First-principles data

Nb₈NiPTe₈ (Pba2) by r²SCAN+rVV10 -> largest principal plasma frequency 3.04 eV, plasma frequency ratio (largest/intermediate) 4.8